Calculated properties

When orthorhombic BaLaAgTe2S (Cmcm) is calculated with r2SCAN+rVV10, the electron effective mass m* is 0.57 m0.
When trigonal Cd3Zn3S2Te4 (P3m1) is calculated with r2SCAN, the electron effective mass m* is 0.13 m0.